Calculations on tetragonal RuTi₂Mg₃ (P4/mmm, No. 123) with PET-OMat-S (machine-learned potential) (remark: without LO-TO splitting) yield a highest zone-center phonon frequency of 283 cm⁻¹. Calculations on monoclinic Al₂GaYN₄ (C2/m, No. 12) with PBEsol (remark: without LO-TO splitting) yield a highest zone-center phonon frequency of 702 cm⁻¹. Calculations on rhombohedral BaMnC₂O₆ (R-3, No. 148) with r2SCAN+U (remark: has imaginary modes; without LO-TO splitting) yield a highest zone-center phonon frequency of 1429 cm⁻¹. With LDA, we obtain for tetragonal HgCu₂Sr₂O₂Se₂ (I4/mmm, No. 139) (remark: without LO-TO splitting) a highest zone-center phonon frequency of 639 cm⁻¹.